Computed values

the relaxation of a second structure type (r²SCAN+rVV10) predicts that wurtzite MgTe (type: NiAs) has a relative volume change on going to the NiAs-type phase of -22.2 % and a DFT energy gap difference (NiAs-type minus starting phase) of -1.78 eV.